crystal, symmetry, method, wavenumber of the most intense infrared band [cm^-1], absolute infrared intensity of the most intense band [km/mol], sum of infrared (IR) band intensities [km/mol], "ωLO,max [cm^-1]"
CaF₆Pd, #148, r²SCAN, 578, 904, 2108, 662
Cu₂GeS₂Te₂Zn, #5, r²SCAN, 328, 345, 1567, 341
InNbO₃, #148, r²SCAN, 536, 2253, 6396, 770
Cu₈Fe₂O₂₁P₄, #5, r²SCAN+U and HSE06, 994, 3220, 27978, 1139
GeSc₂Se₄, #227, r²SCAN+rVV10 and r²SCAN, 204, 2451, 3843, 284
O₅Sb₂V, #62, r²SCAN+U and PBEsol+U, 423, 1398, 6488, 1019
RuSbTa, #216, r²SCAN, 233, 1787, 2015, 292
AlCa₂O₆V, #12, r²SCAN, 293, 3548, 15617, 805
Al₅CuS₈ thiospinel, -, r²SCAN, 390, 3554, 8172, 486
CaCuGe2O6, P21/c, r²SCAN and HSE06, 686, 839, 6089, 885
Br₉Cs₃Mo₂, #194, r²SCAN+U+rVV10 and HSE06, 243, 348, 798, 255
F₆LaRh, #225, r²SCAN, 503, 2780, 3269, 621
Lu₃O₇Ta, #20, r²SCAN, 307, 1100, 11151, 913
BaH₃NaPd, #194, r²SCAN, 279, 1678, 3974, 1424
Cs₂O₆S₂, #186, r²SCAN, 1225, 1910, 3516, 1270
marcasite-type OsP₂, -, r²SCAN, 255, 972, 2525, 421
HLiO₃PTl, #5, r²SCAN+rVV10 and r²SCAN, 1071, 690, 3942, 2353
In₂O₉Sc₄, #165, r²SCAN, 412, 3089, 15153, 692
Ni15Ti4O24, P-3m1, r²SCAN+U and HSE06, 622, 7537, 30636, 799